compound & symmetry & theory & r²SCAN+U mean phonon frequency ⟨ω⟩ [1/cm] & maximum phonon frequency (r2SCAN+U) [1/cm] & zero-point energy (r2SCAN+U) [meV/atom] & phonon heat capacity at 298 K in the harmonic approximation (r2SCAN+U) [J/(mol K)] \\
\hline
trigonal Na5Cr(PO4)2F2 & P-3 & harmonic phonons (r2SCAN+U, with PBEsol+U's Born charges) & 397 & 1163 & 73.8 & 331 \\
orthorhombic CrO(OH) & Pmn2_1 & harmonic phonons (r2SCAN+U, with PBEsol+U's Born charges) & 726 & 2672 & 135.1 & 54.8 \\
Sr2Fe2F10·H2O & Cmce & harmonic phonons (r2SCAN+U, with PBEsol+U's Born charges) & 436 & 3377 & 81.0 & 332 \\
rhombohedral La7Mo7O30 & R-3 & harmonic phonons (r2SCAN+U, with PBEsol+U's Born charges) & 351 & 877 & 65.2 & 845 \\
Na2CrH2F8 & C2/m & harmonic phonons (r2SCAN+U, with PBEsol+U's Born charges) & 476 & 3326 & 88.6 & 243 \\
monoclinic Li2Ni2TiO5 & C2 & harmonic phonons (r2SCAN+U, with PBEsol+U's Born charges) & 364 & 774 & 67.7 & 191 \\
hexagonal FeInO3 & - & harmonic phonons (r2SCAN+U, with PBE+U's Born charges) & 346 & 670 & 64.4 & 97.0 \\